Calculated properties

Formula  Space group  Case  measured  Theory  Remark  Result
SrPb2Bi  P4/mmm, tetragonal  -  -  vdW-DF-C09  doubtful: the differences between the cells may be largely numerical noise or rounding  lowest optical phonon frequency at Γ (imaginary shown as negative) 42.98 1/cm
BaSbO3  R-3, rhombohedral  -2.25% isotropic strain within the (11-20) plane  -  BEEF-vdW  -  lowest optical phonon frequency at Γ (imaginary shown as negative) 55.12 1/cm
MgRuGa  I4mm  -  -  DFT-PBEsol  -  lowest optical phonon frequency at Γ (imaginary shown as negative) 168.7 1/cm
stannite-type Cu2ZnSnSe4  -  -  -  PET-OMAD-S (machine-learned potential)  -  lowest optical phonon frequency at Γ (imaginary shown as negative) 58.90 1/cm
Sr2ZnO2Cl2  I4/mmm, tetragonal  -  -  DFT-PBEsol  -  lowest optical phonon frequency at Γ (imaginary shown as negative) 91.33 1/cm
PdAl4Si  P4/mmm  -  -  DFT-r2SCAN  -  lowest optical phonon frequency at Γ (imaginary shown as negative) 143.6 1/cm
Rb2ZnGeTe4  I-42m  -  -  DFT (LDA)  -  lowest optical phonon frequency at Γ (imaginary shown as negative) 42.84 1/cm
ordered Sc0.5Al0.5N  P4/nmm, tetragonal  external pressure of 4.5 GPa  -  SOGGA  -  lowest optical phonon frequency at Γ (imaginary shown as negative) 198.9 1/cm
Ca2CdAsSb  Cmc21  -  -  DFT-PBEsol  -  lowest optical phonon frequency at Γ (imaginary shown as negative) 52.56 1/cm
Lu2Cl3I3  P-6  -  -  DFT-PBEsol  -  lowest optical phonon frequency at Γ (imaginary shown as negative) 26.03 1/cm; relative permittivity εr (electronic contribution, averaged over directions) 4.331; n_avg (long-wavelength limit, mean over directions) 2.081
ZnGaAsO  Pca21  -  -  DFT-r2SCAN  -  lowest optical phonon frequency at Γ (imaginary shown as negative) 71.30 1/cm
SrNiAuAg  R3m, rhombohedral  -  -  MACE-MPA-0 (machine-learned potential)  -  lowest optical phonon frequency at Γ (imaginary shown as negative) 59.34 1/cm
Y2AlInI8  P-1  -  -  rVV10  -  lowest optical phonon frequency at Γ (imaginary shown as negative) 21.81 1/cm
Ga4NAs2Sb  I-42m, tetragonal  -  -  PET-OMat-S (machine-learned potential)  -  lowest optical phonon frequency at Γ (imaginary shown as negative) 80.00 1/cm; average lattice thermal conductivity at 300 K 16.76 W m⁻¹ K⁻¹; in-plane (⊥ c) lattice thermal conductivity at 300 K 17.41 W m⁻¹ K⁻¹; c-axis lattice thermal conductivity at 300 K 15.46 W m⁻¹ K⁻¹; direction-averaged lattice contribution to the thermal conductivity at 300 K with every element isotopically pure 17.09 W m⁻¹ K⁻¹
ordered Ga0.5Al0.5O  R-3m, rhombohedral  -  -  DFT-r2SCAN  -  lowest optical phonon frequency at Γ (imaginary shown as negative) 120.5 1/cm
LaYO4  P1, triclinic  +1.5% isotropic strain within the (010) plane  -  DFT-PBEsol  -  lowest optical phonon frequency at Γ (imaginary shown as negative) 116.5 1/cm; relative permittivity εr (electronic contribution, averaged over directions) 4.342; n_avg (long-wavelength limit, mean over directions) 2.084
Ba2TiBiSe6  R-3, rhombohedral  -  -  PET-OMat-S (machine-learned potential)  -  lowest optical phonon frequency at Γ (imaginary shown as negative) -79.87 1/cm
MoTiSiGe3  C2, monoclinic  -0.75% isotropic strain within the (010) plane  -  DFT-PBEsol  -  lowest optical phonon frequency at Γ (imaginary shown as negative) 120.3 1/cm
2H-CuAlO2  P63/mmc  -  CuAlO2 (delafossite, R-3m): thermal conductivity 3.5 W/(m K) (298 K, bulk material), thermal conductivity 3.5 W/(m K) (298 K)  DFT-PBEsol  -  lowest optical phonon frequency at Γ (imaginary shown as negative) 72.54 1/cm; average lattice thermal conductivity at 300 K 60.92 W m⁻¹ K⁻¹; in-plane (⊥ c) lattice thermal conductivity at 300 K 54.16 W m⁻¹ K⁻¹; c-axis lattice thermal conductivity at 300 K 74.45 W m⁻¹ K⁻¹; direction-averaged lattice contribution to the thermal conductivity at 300 K with every element isotopically pure 61.75 W m⁻¹ K⁻¹
Ba3B2Hf3O12  P-62m  -  -  r2SCAN+D3(BJ)-ATM  -  lowest optical phonon frequency at Γ (imaginary shown as negative) 59.38 1/cm; relative permittivity εr (electronic contribution, averaged over directions) 3.654; n_avg (long-wavelength limit, mean over directions) 1.912; ne − no 0.043